[GGA-PBEsol] Zr5Ni2Rh (P-4m2): unit-cell volume = 140.5 Å³, number of atoms in the cell = 8
[AM05] orthorhombic Ba₂GdInTe₅ (Cmc2₁): unit-cell volume = 1290 Å³, number of formula units Z = 4
[vdW-DF] trigonal Cu₃In (P3̄m1): unit-cell volume = 65.13 Å³, number of formula units Z = 1
[BEEF-vdW] orthorhombic AlAs₃Ga₃N (Amm2): unit-cell volume = 332.9 Å³, number of atoms in the cell = 16, volume per atom = 20.80 Å³
[r2SCAN+rVV10] monoclinic CsScSe₂ (C2/c): unit-cell volume = 597.9 Å³, number of atoms in the cell = 16
[GGA-PBE] orthorhombic Co₃Fe₂NiP₄ (Pmm2): unit-cell volume = 116.8 Å³, number of formula units Z = 1
[r2SCAN+rVV10] tetragonal CdS₂Sn (P4/mmm): unit-cell volume (4 atoms) = 87.97 Å³, volume per atom = 21.99 Å³
[GGA-PBEsol] GeSiC2 (P-4m2): unit-cell volume = 44.37 Å³, number of atoms in the cell = 4
[MACE-MPA-0 (machine-learned potential)] tetragonal Al₅CoSc (P4/mmm): unit-cell volume = 113.3 Å³, number of atoms in the cell = 7, volume per atom = 16.19 Å³
[r²SCAN] orthorhombic AlAsGaInSb₂ (C222): unit-cell volume = 560.4 Å³, number of atoms in the cell = 24
[r²SCAN] orthorhombic Be₄MgS₅ (Cmc2₁): unit-cell volume (40 atoms) = 634.4 Å³
[r²SCAN] orthorhombic C₂InY₃ (Cmcm): unit-cell volume = 525.6 Å³, number of atoms in the cell = 24
[rev-vdW-DF2] monoclinic PtSe₄Ta (C2/c): unit-cell volume = 1082 Å³, number of formula units Z = 8
[r²SCAN] AgRbK2Cl4 (P2/m): unit-cell volume = 239.3 Å³, number of formula units Z = 1, volume per atom = 29.91 Å³
[r²SCAN] LuScAs2 (I41/amd): unit-cell volume (16 atoms) = 347.7 Å³
[PET-OMat-S (machine-learned potential)] tetragonal Al₃CuLa (I4mm): unit-cell volume = 197.5 Å³, number of formula units Z = 2